Calculated properties

Within vdW-DF2, PtSnSe4 [P2/m] is found to have a conventional cell volume of 160.8 Å³ and a number of formula units Z of 1.

Within PBEsol, CaHfPb2O6 [P4mm] is found to have a conventional cell volume (10 atoms) of 145.5 Å³ and a volume per atom of 14.55 Å³.